| Crystal | Space group | System | experiment | Theory | Result |
|---|---|---|---|---|---|
| BaHg intermetallic | Pm3̄m, No. 221 | - | - | r2SCAN+rVV10, for the best-conducting or the mean polarisation | lowest plasmon resonance energy (max-conductivity or avg. polarization) 3.73 eV |
| GaVWO6 | P42nm | - | - | PBE | average volume per atom 10.7 Å^3/atom |
| ThWO₇Te | P2₁/c, No. 14 | - | - | r2SCAN | net magnetic moment μ 0.00 μ_B/atom |
| GeCl₂F₂ | P2₁/c, No. 14 | - | - | r2SCAN+D4 | theoretical density 2.48 g/cm^3; decomposition energy (negative if stable) 17 meV per atom |
| sodium calcium copper oxide (NaCa₃Cu₂O₆) | Cm, No. 8 | - | - | r2SCAN+rVV10 | E_form -2.18 eV/atom |
| K₂SiP₂ | Ibam, No. 72 | - | - | r2SCAN+rVV10 | average volume per atom 26.6 Å^3/atom |
| AuCuIn intermetallic | F4̄3m, No. 216 | - | - | PBEsol | E_form 0.02 eV/atom |
| TiRu₂Ga intermetallic | P4/mmm, No. 123 | - | - | PET-OMat-S (machine-learned potential) | bulk modulus B 202 GPa |
| calcium nickel silicide (CaNi₂Si₂) | I4/mmm, No. 139 | - | - | r2SCAN | width of the energy window where the principal components of Re ε differ in sign 0.00 eV; L* 72; lowest of the three principal plasma energies 5.46 eV; plasmonic FOM (−Re ε/Im ε) at 633 nm 0.35 |
| zinc-blende aluminum monophosphide | - | +1.5% (001) biaxial strain | unstrained AlP (cubic, F-43m): smallest direct gap = 3.6 eV (4.2 K, at Γ point) | GW (G₀W₀@PBE) | calculated minimum direct energy gap 3.973 eV |
| CsPSO₆ | P2₁/m, No. 11 | temperature: 300 | - | r2SCAN+rVV10 | lattice contribution to the thermal conductivity at room temperature, maximized over direction (Boltzmann equation, r2SCAN functional) 5.60 W/(m·K); minimum principal component of κph(300 K) from the BTE at the r²SCAN level 0.73 W/(m·K); max/min LTC anisotropy at room temperature (DFT-r2SCAN + BTE) 7.72; average LTC at room temperature excluding isotope scattering, from r2SCAN Boltzmann transport calculations 2.43 W/(m·K); mean phonon Γ/ω at room temperature (r2SCAN BTE) 4.6 %; fractional contribution of intermode tunnelling to κph at room temperature from the phonon Boltzmann equation in r2SCAN 13 % |
| chromium hafnium fluoride (CrHfF₆) | P1̄, No. 2 | - | - | r2SCAN+U | rigidity modulus 14.5 GPa; tensile modulus 28 GPa |
| ZrTiW2N4 | I-4m2 | - | - | PBEsol | minimum optical phonon frequency ω_min at the Γ point (imaginary modes negative) -193.5 1/cm |
| B₂OS₂ | C2/c, No. 15 | - | - | r2SCAN+rVV10 | average volume per atom 18.0 Å^3/atom |
| TiSiC₂ | P4̄m2, No. 115 | - | - | HSE06 | calculated Eg 1.64 eV |
| CuAu-type copper thiogallate | - | carriers: electrons | - | a model fitted to full electron-phonon transport (PBEsol, on bands fitted to HSE06's, with spin-orbit coupling) | highest direction-averaged electron power factor (PF), modelled by a fit to full matrix elements 9.3 μW/(cm K²) |
| scandium zinc tin oxide (Sc₂ZnSnO₆) | R3, No. 146 | - | - | HSE03 | calculated width of the largest electronic gap close to EF 4.478 eV; calculated occupied-unoccupied gap 4.478 eV |
| Th₂AsO₅F | P1̄, No. 2 | - | - | r2SCAN+D4 | average volume per atom 15.8 Å^3/atom |
| RbB5C | P4mm | - | - | r2SCAN | high-frequency relative permittivity 5.91; lowest zone-center optical phonon frequency 214 1/cm; wavenumber of the highest vibrational mode at the Brillouin zone center with TO–LO splitting 1199 1/cm |
| SrLa₃Bi₂ intermetallic | Immm, No. 71 | - | - | SevenNet-0 (machine-learned potential) | transverse elastic wave velocity in the polycrystal 1.094 km/s; Debye temperature from elastic constants 112.1 K |
| magnesium zirconium sulfide (MgZrS₂) | P4/mmm, No. 123 | - | - | r2SCAN | theoretical density 4.13 g/cm^3; decomposition energy (negative if stable) 282 meV per atom; cohesive energy Ec 4.81 eV/atom; total DOS at the Fermi energy 0.34 per eV per atom |
| titanium osmium antimonide (Ti₂Os₃Sb₂) | R3m, No. 160 | - | - | HSE06 | calculated Eg 1.26 eV |
| Ba3CrO5 | I4/mcm | - | - | r2SCAN | theoretical density 5.81 g/cm^3; decomposition energy (negative if stable) -8 meV per atom; cohesive energy Ec 5.43 eV/atom |
| scandium aluminum oxide (Sc₃AlO₆) | R3̄, No. 148 | - | - | r2SCAN | self-trapping energy of the electron polaron 0.25 eV; self-trapped electron level depth 0.83 eV |
| hafnium titanium nickel phosphide (HfTiNi₂P₂) | Pmn2₁, No. 31 | face: (1 2 0) | - | r2SCAN, with faces that PET-OMat relaxed and DFT didn't | nanoparticle formation energy at a size of 5 nm, from slabs relaxed only with a machine-learned interatomic potential -0.942 eV/atom |
| Ba4NiSbO8 | Cmmm | - | - | r2SCAN+U | theoretical density 6.52 g/cm^3; decomposition energy (negative if stable) -27 meV per atom |
| titanium niobium germanide (TiNbGe) | P3m1, No. 156 | - | - | PBEsol | average volume per atom 17.0 Å^3/atom |
| ordered Hg₀.₃₇₅Zn₀.₆₂₅O | Pm, No. 6 | with the lattice vectors of Cd₃Zn₅O₈ | - | PBE | calculated Eg 0.00 eV |
| protactinium iron carbide (PaFeC₂) | Amm2, No. 38 | - | - | r2SCAN | E_form -0.21 eV/atom |
| tantalum vanadium boride (Ta₂V₃B₄) | P6̄m2, No. 187 | - | - | r2SCAN | theoretical density 9.81 g/cm^3; decomposition energy (negative if stable) 65 meV per atom; cohesive energy Ec 6.88 eV/atom; total DOS at the Fermi energy 0.28 per eV per atom |
| Rb2NiPdF6 | I4/mmm | - | - | r2SCAN+U | theoretical density 4.85 g/cm^3; decomposition energy (negative if stable) 58 meV per atom |
| NbWTa2S3Te3Se2 | P3m1 | 1 + 1 superlattice | - | rVV10 | theoretical density 7.578 g/cm^3; mean nearest-neighbour distance 2.618 Å; cell parameter a 3.497 Å; unit-cell parameter c 26.39 Å; average distance d_avg from W to the 6 nearest atoms 2.678 Å; average distance d_avg from Nb to the 6 nearest atoms 2.537 Å |